Formula & Space group & Case & Functional & Remark & Result \\
\hline
K2SiS4 & P-1 & - & r2SCAN & - & modulus of elasticity in shear 7 GPa; modulus of elasticity in tension 19 GPa \\
ZrSi2O6 & C2/c & P on Si's site, in the growth that favours it most & r²SCAN with HSE06 band edges & further charges may be stable & formation energy ΔE$_{f}$ with the Fermi level at the center of the bandgap -0.30 eV \\
scheelite VSmO$_{4}$ & - & - & r2SCAN & - & square root of the c-axis mean-square displacement (MSD) of Sm at 298 K 0.063 Å; root-mean-square displacement of samarium perpendicular to the c axis at 298 K 0.069 Å; square root of the c-axis mean-square displacement (MSD) of V at 298 K 0.070 Å; root-mean-square displacement of vanadium perpendicular to the c axis at 298 K 0.060 Å; square root of the c-axis mean-square displacement (MSD) of O at 298 K 0.085 Å; root-mean-square displacement of oxygen perpendicular to the c axis at 298 K 0.085 Å \\
BeS & P63mc & temperature: 300 & Boltzmann equation in the hybrid HSE06 & - & κ$_{l}$,avg (HSE06, T = 300 K) 124.0 W/(m·K); smallest principal value of the HSE06 BTE lattice thermal conductivity tensor at 300 K 106.72 W/(m·K); κ$_{ph}$ anisotropy ratio (max/min, 300 K, HSE06-BTE) 1.24; average fractional linewidth Γ/ω at T = 300 K from the HSE06 phonon BTE 0.31 %; κ$_{C}$/(κ$_{P}$ + κ$_{C}$) at 300 K (phonon BTE, HSE06) 0.14 % \\
RuMnAs$_{2}$P$_{2}$ & P2/m & 1:1 superlattice & r2SCAN & - & formation energy from the elements -0.38 eV atom⁻¹ \\
Al$_{4}$ZnIr$_{5}$ & P4/mmm & - & r2SCAN & - & optical absorption per unit volume of a small spherical particle in water between 400 and 700 nm 16 μm²/μm³; optical absorption per unit volume of a small spherical particle in water between 700 and 1350 nm 7.4 μm²/μm³ \\
AlCa$_{2}$GeAs & P2$_{1}$/m & - & r2SCAN & - & DOS-weighted average of E − E$_{VBM}$ over occupied As 4s states -10.42 eV; 4p-projected electron count per As site in the occupied bands 4.7; DOS-weighted average of E − E$_{VBM}$ over occupied As 4p states -2.10 eV \\
YCuS$_{2}$ (100) on Ba$_{2}$TiSi$_{2}$O$_{8}$ (110) & - & - & r²SCAN+rVV10 with HSE06 band edges & - & hole barrier from YCuS$_{2}$ into Ba$_{2}$TiSi$_{2}$O$_{8}$ 3.16 eV; electron barrier from Ba$_{2}$TiSi$_{2}$O$_{8}$ into YCuS$_{2}$ -0.05 eV \\
PdIr$_{3}$Sc$_{4}$ & P4/mmm & - & r2SCAN & - & minimum Sc–Ir interatomic distance 2.79 Å; minimum Sc–Pd interatomic distance 2.81 Å \\
Ni$_{2}$PdCuGe$_{2}$ & P4mm & - & PBEsol & doubtful: the cell is unstable against strain in DFT & elastic stiffness coefficient c$_{11}$ 192.2 GPa; elastic stiffness coefficient c$_{12}$ 146.6 GPa; elastic stiffness coefficient c$_{13}$ 135.0 GPa; elastic stiffness coefficient c$_{33}$ 278.8 GPa; elastic stiffness coefficient c$_{44}$ -87.11 GPa \\
MoWSnS$_{6}$ & Cm & +2% [010] uniaxial strain & HSE06+D3(BJ) & - & theoretical bandgap energy 0.95 eV \\
C$_{2}$H$_{4}$CdIN$_{5}$ & P2$_{1}$/c & - & r²SCAN+rVV10 & - & bulk modulus 19 GPa \\
PO & P-1 & - & r²SCAN+rVV10 & - & formation energy from the elements -1.48 eV atom⁻¹ \\
Ni$_{6}$NbGe & P$\bar{6}$m2 & - & r2SCAN & - & average interband contribution to Im(ε) in the 800–2500 nm range 42 \\
TiSiO3 & C2/m & - & r²SCAN+U+rVV10 & - & V/N 12.2 Å³ per atom \\
InFe$_{2}$Ti$_{3}$ & P4/mmm & - & r2SCAN & - & average local spin moment of iron inside atom-centered spheres 1.96 μB \\